- AgAl (Cmmm): DFT-PBE conventional cell volume (4 atoms) 69.25 Å³
- TaNbN2 (Imm2): PET-MAD-S 1.6 (machine-learned potential) unit cell volume (8 atoms) 86.52 Å³
- Pb₂SnSe₂Te (P3m1): MACE-MPA-0 (machine-learned potential) volume of the conventional unit cell 186.5 Å³, number of atoms in the cell 6, volume per atom 31.08 Å³
- Mo₂CrPd₈ (C2/m): DFT-r2SCAN volume of the unit cell (Z = 2) 327.8 Å³
- Sc₂IrCu (Fm3̄m): DFT-PBEsol cell volume V (16 atoms) 261.5 Å³
- LiMoIr₈ (P4/m): DFT-r2SCAN cell volume 141.0 Å³, number of atoms in the cell 10
- TiCuAl₂ (P6̄m2): DFT-r2SCAN unit cell volume 59.27 Å³, number of atoms in the cell 4
- Ti₂AlN (P6₃/mmc): r2SCANh volume of the conventional unit cell 103.5 Å³, number of formula units Z 2
- CsGaSe₃ (Cc): PET-OMat-S (machine-learned potential) cell volume V (20 atoms) 728.4 Å³
- Re₃S₅Se (P3m1): r2SCAN+D3(BJ) unit-cell volume (Z = 1) 166.3 Å³, volume per atom 18.48 Å³
- Pb₃Ge₅ (Amm2): DFT-HSE06 unit-cell volume (Z = 2) 471.1 Å³
- wurtzite InSb: DFT-PBE unit cell volume 146.0 Å³, number of formula units Z 2
- SnSi₅C₆ (R3): DFT-PBEsol cell volume (hexagonal axes, 36 atoms) 401.8 Å³
- cubic ScN: DFT (LDA) unit cell volume (Z = 4) 87.26 Å³, volume per atom 10.91 Å³
- VWGe₄ (C2/m): DFT-r2SCAN conventional cell volume (Z = 2) 177.2 Å³
- KIrSe₂ (R3̄m): DFT-PBE unit cell volume (hexagonal axes, 12 atoms) 281.5 Å³
- NaScBi₂As₂ (Pmm2): AM05 cell volume 152.8 Å³, number of atoms in the cell 6, volume per atom 25.46 Å³
- Rb2SrSn2S4 (C2/m): DFT-HSE06 volume of the conventional unit cell 557.5 Å³, number of atoms in the cell 18, volume per atom 30.97 Å³
- PbHfO3 (P4mm): DFT-PBEsol conventional cell volume (5 atoms) 70.08 Å³
- Ca₈CrNb₇O₂₄(O₂)₄ (P1): DFT-r2SCAN unit cell volume 667.2 Å³, number of formula units Z 1
- Pb₄HgS₃Se₂ (I4mm): DFT-r2SCAN unit-cell volume (20 atoms) 535.2 Å³, volume per atom 26.76 Å³
- Sn₃TiTe₈ (R3̄m): rev-vdW-DF2 unit cell volume (hexagonal axes) 1119 Å³, number of atoms in the cell 36
- Zr₃S (P6₃22): DFT-PBEsol volume of the conventional unit cell 169.1 Å³, number of atoms in the cell 8, volume per atom 21.14 Å³
- CuAl₂PSe₂ (I4̄m2): SevenNet-0 (machine-learned potential) unit cell volume (Z = 2) 260.2 Å³